Calculated properties

Compound & Symmetry & Theory & Result \\
\hline
CaRuAl$_{11}$ & #12 & r2SCAN & mean atoms-in-molecules (AIM) basin volume for Ca 13.8 Å^3; mean atoms-in-molecules (AIM) basin volume for Ru 35.5 Å^3; mean atoms-in-molecules (AIM) basin volume for Al 15.4 Å^3 \\
TaBaF7 & No. 11 & r2SCAN & mean atoms-in-molecules (AIM) basin volume for Ba 23.4 Å^3; mean atoms-in-molecules (AIM) basin volume for Ta 8.6 Å^3; mean atoms-in-molecules (AIM) basin volume for F 14.1 Å^3 \\
Sr$_{2}$Nb$_{2}$O$_{7}$ (strontium pyroniobate) & #12 & r2SCAN & mean atoms-in-molecules (AIM) basin volume for Sr 17.8 Å^3; mean atoms-in-molecules (AIM) basin volume for Nb 11.2 Å^3; mean atoms-in-molecules (AIM) basin volume for O 19.6 Å^3 \\
SnGeSb2 & R-3m & r2SCAN+rVV10 & mean atoms-in-molecules (AIM) basin volume for Sn 25.1 Å^3; mean atoms-in-molecules (AIM) basin volume for Ge 21.1 Å^3; mean atoms-in-molecules (AIM) basin volume for Sb 29.0 Å^3 \\
KSnSbTe$_{3}$ & #11 & r2SCAN+rVV10 & mean atoms-in-molecules (AIM) basin volume for K 23.2 Å^3; mean atoms-in-molecules (AIM) basin volume for Sn 27.3 Å^3; mean atoms-in-molecules (AIM) basin volume for Sb 24.6 Å^3; mean atoms-in-molecules (AIM) basin volume for Te 45.9 Å^3 \\
LiPd$_{6}$Bi & #123 & r2SCAN & mean atoms-in-molecules (AIM) basin volume for Li 3.3 Å^3; mean atoms-in-molecules (AIM) basin volume for Pd 17.6 Å^3; mean atoms-in-molecules (AIM) basin volume for Bi 17.6 Å^3 \\
La$_{3}$Au$_{2}$Zn & #65 & r2SCAN & mean atoms-in-molecules (AIM) basin volume for La 23.6 Å^3; mean atoms-in-molecules (AIM) basin volume for Au 31.7 Å^3; mean atoms-in-molecules (AIM) basin volume for Zn 26.3 Å^3 \\
Sc$_{2}$Zr$_{4}$Ga$_{3}$C$_{3}$ & #15 & r2SCAN & mean atoms-in-molecules (AIM) basin volume for Sc 11.7 Å^3; mean atoms-in-molecules (AIM) basin volume for Zr 13.9 Å^3; mean atoms-in-molecules (AIM) basin volume for Ga 26.6 Å^3; mean atoms-in-molecules (AIM) basin volume for C 15.6 Å^3 \\